Simulation summary

LDA run on simple cubic Sb finished: cell volume V (1 atom) = 28.93 Å³, volume per atom = 28.93 Å³
r²SCAN run on monoclinic Ta₅B₃ (P2/m, no. 10) finished: cell volume V (Z = 8) = 829.4 Å³
r²SCAN run on tetragonal VF₃ (P4₂/mnm, no. 136) finished: cell volume V (16 atoms) = 196.8 Å³
r²SCAN run on tetragonal Sr₂TiPbO₆ (P4/mmm, no. 123) finished: cell volume V = 135.3 Å³, number of atoms in the cell = 10
PET-OMat-S (machine-learned potential) run on orthorhombic Au₅Al₃ (Cmmm, no. 65) (remark: doubtful: it relaxed to a cell whose proportions differ from the given one's by over 8%) finished: cell volume V (Z = 2) = 270.2 Å³, volume per atom = 16.89 Å³
r²SCAN run on Cd2Nb2O7 (Fd-3m) finished: cell volume V = 1121 Å³, number of formula units Z = 8
GGA-PBEsol run on hexagonal Cs₅KSb₂ (P6̄m2, no. 187) finished: cell volume V = 407.3 Å³, number of atoms in the cell = 8
r2SCAN+rVV10+SOC run on tetragonal AgCuAl₂Te₄ (I4̄, no. 82) finished: cell volume V = 457.6 Å³, number of formula units Z = 2
r²SCAN run on orthorhombic Fe₅B₂ (Cmmm, no. 65) finished: cell volume V = 136.1 Å³, number of atoms in the cell = 14
GGA-PBEsol run on hexagonal Hf₃Bi (P6₃/mmc, no. 194) finished: cell volume V (8 atoms) = 173.8 Å³
r2SCAN+D4 run on monoclinic HgPtO₂ (P2₁/c, no. 14) finished: cell volume V (8 atoms) = 118.6 Å³
MACE-MPA-0 (machine-learned potential) run on orthorhombic Zr₆Mn₂FeRh₃ (Cmmm, no. 65) finished: cell volume V (24 atoms) = 406.6 Å³, volume per atom = 16.94 Å³